Calculated properties

triclinic Mg2Mn3O7 [P-1] was studied in DFT-r2SCAN, where its volume of the conventional unit cell (24 atoms) equals 253.2 Å³.

Within DFT-r2SCAN, triclinic Li2VWO6 [P1] is found to have a cell volume of 98.90 Å³ and a number of formula units Z of 1.

HgSe [P3221] was studied in DFT (LDA), where its volume of the conventional unit cell (6 atoms) equals 144.6 Å³.

Within DFT (LDA), Ge3C [P-3m1] is found to have a unit cell volume (8 atoms) of 135.1 Å³ and a volume per atom of 16.89 Å³.

Within DFT-PBEsol, In3AlAsSb3 [R3m] is found to have a cell volume (hexagonal axes) of 758.0 Å³ and a number of formula units Z of 3.

Within r2SCAN+rVV10, cubic RbMgCl3 (rubidium magnesium chloride) [Pm-3m] is found to have a cell volume V (Z = 1) of 122.7 Å³.

Within DFT-PBEsol, orthorhombic Ca2Ir2Zn [Immm] is found to have a unit-cell volume of 199.9 Å³, a number of formula units Z of 2 and a volume per atom of 19.99 Å³.

Within PBE+U, cubic RbK2GdS3 [P213] is found to have a unit cell volume (Z = 4) of 843.9 Å³.

In15Ge16ReTe48 [C2] was studied in r2SCAN+rVV10, where its unit-cell volume (Z = 2) equals 5069 Å³ and its volume per atom equals 31.68 Å³.

trigonal TaNbC2 [P-3m1] was studied in PET-OMat-S (machine-learned potential), where its unit-cell volume equals 135.9 Å³ and its number of formula units Z equals 3.

rock salt hafnium monocarbide was studied in DFT (LDA), where its conventional cell volume equals 94.96 Å³ and its number of atoms in the cell equals 8.

Zr2TeO6 [P21/c] was studied in HSEsol, where its unit cell volume equals 443.2 Å³ and its number of formula units Z equals 4.

tetragonal La2Lu3Pd2Ag2 [I4/mmm] was studied in DFT-r2SCAN, where its conventional cell volume equals 431.3 Å³ and its number of formula units Z equals 2.

Within DFT-r2SCAN, monoclinic MgZn3S2TeSe [Pm] is found to have a volume of the conventional unit cell of 185.1 Å³ and a number of formula units Z of 1.

SrLaCuSe3 [P21/m] was studied in r2SCAN+rVV10, where its unit-cell volume equals 325.9 Å³ and its number of atoms in the cell equals 12.

Within DFT-r2SCAN, HfSi [Pm-3m] is found to have a unit cell volume of 35.06 Å³ and a number of atoms in the cell of 2.